Simulation summary

Within DFT (r2SCAN), cubic ThSi2 [No. 225] is found to have a unit cell volume (12 atoms) of 316.4 Å³.